Calculated properties

1. C22H30CdCl2N10O6S2 (space group P-1, triclinic): r²SCAN+rVV10 average Bader volume of Cl 32.3 Å^3
2. Mn2Pt6B (space group Fm-3m): r2SCAN bulk modulus B_0 217 GPa
3. BiMgMnO6 (space group P-1, triclinic): r²SCAN shifted to the HSE06 gap RI at 589 nm (close to the ab-plane normal) 2.38, real part of the refractive index at 589 nm with the electric field 25° off the a axis 2.26, RI at 589 nm (vibration direction 26° from b) 2.71
4. CaYHf8C3N7 (space group R3m, rhombohedral): r2SCAN calculated electronic band gap 0.0 eV
5. C16H28Cl2N4PdS2 (space group P-1, triclinic): r²SCAN+rVV10 effective electron mass m*_e (∥ [110]) 0.45 m_e, electron effective mass m_e* at 9° to [1−1−1] 42 m_e
6. FeZn2Ga (space group I4/mmm, tetragonal): r2SCAN unscreened Drude plasma energy 3.13 eV, unscreened plasma energy (minimum over polarisation directions) 2.86 eV, first (lowest) plasmon energy 15.02 eV, solar absorptance of an opaque sample 41 %, daylight transmittance of a 10 nm film 12 %, spectral width of the hyperbolic regime 0.00 eV
7. Rb3LaPu2S6 (space group C2/m): r²SCAN+rVV10 average QTAIM charge of Rb 0.80 e, average QTAIM charge of La 1.91 e, average QTAIM charge of Pu 1.84 e, average QTAIM charge of S -1.33 e
8. MgMoN2 (space group P63/mmc, hexagonal), Mo interstitial, in the growth that favours it most: r²SCAN with HSE06 band edges formation energy at the VBM for charge state +1 13.18 eV, formation energy at the VBM for charge state 0 13.83 eV, formation energy at the VBM for charge state -1 15.15 eV